r2SCAN predicts that Mg₄ZnTa₃N₈ (R-3m) has an interband ε_2 at 3 eV of 5.7 and an interband ε_2 at 5 eV of 3.0.

r2SCAN predicts that Cu(BF₄)F (P4/n) has a shear modulus G of 15.8 GPa, a Young's modulus of elasticity of 42.9 GPa, a Poisson's coefficient ν of 0.36, a D_calc of 3.73 g/cm^3, a bulk modulus −V(∂P/∂V) of 46.2 GPa and an A^U of 40.